DFT results

C₂₈H₃₆N₂ (space group P-1, #2) / r²SCAN+rVV10 / cell volume: 570.2 Å³ / number of atoms in the cell: 66
RbMoB₃O₈ (space group P1, #1) / DFT (r2SCAN) / cell volume (13 atoms): 199.4 Å³
HgHfF₆ (space group I4/m, #87) / DFT (r2SCAN) / cell volume: 303.8 Å³ / number of atoms in the cell: 16 / volume per atom: 18.99 Å³
CsCl-type iron monoaluminide / MACE-MPA-0 (machine-learned potential) / cell volume: 23.33 Å³ / number of formula units Z: 1
IrPt₂Al₂ (space group P-3m1, #164) / DFT (r2SCAN) / cell volume (5 atoms): 75.53 Å³
C₁₈H₁₃N₅ (space group P-1, #2) / r²SCAN+rVV10 / cell volume: 716.4 Å³ / number of formula units Z: 2 / volume per atom: 9.950 Å³
Nb₃In (space group Pm-3n, #223) / LAK / cell volume (Z = 2): 159.4 Å³
Pd₁₄SbAs (space group Amm2, #38) / DFT (r2SCAN) / cell volume: 489.9 Å³ / number of formula units Z: 2
CoRh2O4 (space group Fd-3m) / DFT (r2SCAN) / cell volume (56 atoms): 614.3 Å³ / volume per atom: 10.97 Å³
AgCuHgSnS₄ (space group I-4, #82) / DFT-PBEsol / cell volume (Z = 2): 358.4 Å³ / volume per atom: 22.40 Å³
α-sodium thioantimonate / hybrid DFT (HSE06) / cell volume: 378.7 Å³ / number of atoms in the cell: 16
C₁₀H₂₃NO₄ (space group P-1, #2) / r²SCAN+rVV10 / cell volume (Z = 2): 567.7 Å³